{"compound": "Ti5MoIr6", "space_group": "#71", "method": "r²SCAN", "unscreened plasma energy of free electrons [eV]": 3.63, "least unscreened plasma energy over polarisations [eV]": 3.15, "lowest plasmon [eV]": 13.38, "sunlight absorbed by an opaque piece [%]": 43, "daylight through a 10 nm film [%]": 11, "width of hyperbolic range [eV]": 0.00}
{"compound": "ZrAg2Zn", "space_group": "#216", "method": "r²SCAN", "unscreened plasma energy of free electrons [eV]": 3.91, "lowest plasmon [eV]": 11.72, "sunlight absorbed by an opaque piece [%]": 47, "daylight through a 10 nm film [%]": 29, "mean interband ε2 from 800 to 2500 nm": 30}
{"compound": "YScCu2Ga2", "space_group": "#164", "method": "r²SCAN", "unscreened plasma energy of free electrons [eV]": 4.05, "least unscreened plasma energy over polarisations [eV]": 3.88, "lowest plasmon [eV]": 13.76, "plasmonic quality −ε1/ε2 at 633 nm": 0.50, "sunlight absorbed by an opaque piece [%]": 44, "daylight through a 10 nm film [%]": 40}
{"compound": "Sb", "space_group": "Pm-3m", "method": "r²SCAN+rVV10", "unscreened plasma energy of free electrons [eV]": 10.72, "lowest plasmon [eV]": 5.16, "plasmonic quality −ε1/ε2 at 633 nm": 4.3, "sunlight absorbed by an opaque piece [%]": 8, "daylight through a 10 nm film [%]": 18, "mean interband ε2 from 800 to 2500 nm": 40}
{"compound": "BaN", "space_group": "C2/m", "method": "r²SCAN+rVV10", "unscreened plasma energy of free electrons [eV]": 2.59, "least unscreened plasma energy over polarisations [eV]": 1.09, "lowest plasmon [eV]": 12.08, "sunlight absorbed by an opaque piece [%]": 63, "daylight through a 10 nm film [%]": 71, "width of hyperbolic range [eV]": 0.76}
{"compound": "ScHf5N6", "space_group": "C2/m", "method": "r²SCAN", "unscreened plasma energy of free electrons [eV]": 7.52, "least unscreened plasma energy over polarisations [eV]": 7.06, "lowest plasmon [eV]": 3.20, "width of clear window above plasmon [eV]": 0.19, "plasmonic quality −ε1/ε2 at 633 nm": 10, "sunlight absorbed by an opaque piece [%]": 10}
{"compound": "umangite (Cu3Se2)", "method": "r²SCAN", "unscreened plasma energy of free electrons [eV]": 2.19, "least unscreened plasma energy over polarisations [eV]": 2.13, "sunlight absorbed by an opaque piece [%]": 66, "daylight through a 10 nm film [%]": 69, "mean interband ε2 from 800 to 2500 nm": 15}
{"compound": "ScZrCoZn", "space_group": "#216", "method": "r²SCAN", "unscreened plasma energy of free electrons [eV]": 3.77, "lowest plasmon [eV]": 14.23, "plasmonic quality −ε1/ε2 at 633 nm": 0.07, "sunlight absorbed by an opaque piece [%]": 48, "daylight through a 10 nm film [%]": 30, "mean interband ε2 from 800 to 2500 nm": 28}
{"compound": "LiPrGe2", "space_group": "#62", "method": "r²SCAN", "unscreened plasma energy of free electrons [eV]": 2.48, "least unscreened plasma energy over polarisations [eV]": 1.85, "lowest plasmon [eV]": 14.63, "sunlight absorbed by an opaque piece [%]": 53, "daylight through a 10 nm film [%]": 27, "width of hyperbolic range [eV]": 0.00}
{"compound": "Ca2Pd6P3", "space_group": "P-62m", "method": "r²SCAN", "unscreened plasma energy of free electrons [eV]": 2.99, "least unscreened plasma energy over polarisations [eV]": 2.64, "lowest plasmon [eV]": 11.62, "plasmonic quality −ε1/ε2 at 633 nm": 0.02, "sunlight absorbed by an opaque piece [%]": 45, "daylight through a 10 nm film [%]": 25}
{"compound": "Mg2Au5Ga", "space_group": "#55", "method": "r²SCAN", "unscreened plasma energy of free electrons [eV]": 7.14, "least unscreened plasma energy over polarisations [eV]": 6.76, "plasmonic quality −ε1/ε2 at 633 nm": 1.3, "sunlight absorbed by an opaque piece [%]": 19, "daylight through a 10 nm film [%]": 24, "width of hyperbolic range [eV]": 0.00}
{"compound": "Ag3Ga2Sn2", "space_group": "P-1", "method": "r²SCAN", "unscreened plasma energy of free electrons [eV]": 6.61, "least unscreened plasma energy over polarisations [eV]": 5.10, "lowest plasmon [eV]": 11.19, "plasmonic quality −ε1/ε2 at 633 nm": 1.3, "sunlight absorbed by an opaque piece [%]": 24, "daylight through a 10 nm film [%]": 22}
{"compound": "YAsSe", "space_group": "I4/mmm", "method": "r²SCAN", "unscreened plasma energy of free electrons [eV]": 5.24, "least unscreened plasma energy over polarisations [eV]": 0.54, "lowest plasmon [eV]": 17.73, "plasmonic quality −ε1/ε2 at 633 nm": 0.10, "sunlight absorbed by an opaque piece [%]": 47}
{"compound": "YPt7Ge2", "space_group": "I4/mmm", "method": "r²SCAN", "unscreened plasma energy of free electrons [eV]": 4.26, "least unscreened plasma energy over polarisations [eV]": 3.77, "lowest plasmon [eV]": 18.94, "sunlight absorbed by an opaque piece [%]": 43, "daylight through a 10 nm film [%]": 18, "width of hyperbolic range [eV]": 0.00}
{"compound": "MgIn3Ga3", "space_group": "#148", "method": "r²SCAN", "unscreened plasma energy of free electrons [eV]": 7.47, "least unscreened plasma energy over polarisations [eV]": 6.70, "lowest plasmon [eV]": 12.16, "plasmonic quality −ε1/ε2 at 633 nm": 2.4, "sunlight absorbed by an opaque piece [%]": 10, "daylight through a 10 nm film [%]": 11}
{"compound": "Tm3Ir", "space_group": "Pnma", "method": "r²SCAN", "unscreened plasma energy of free electrons [eV]": 2.13, "least unscreened plasma energy over polarisations [eV]": 2.00, "lowest plasmon [eV]": 13.76, "plasmonic quality −ε1/ε2 at 633 nm": 0.01, "sunlight absorbed by an opaque piece [%]": 46, "daylight through a 10 nm film [%]": 30}